Formula  Space group  System  Theory  Computed G0W0 direct quasiparticle gap [eV]
SeF6 (selenium hexafluoride)  R-3, No. 148  gap: G0W0  G₀W₀@r²SCAN  9.66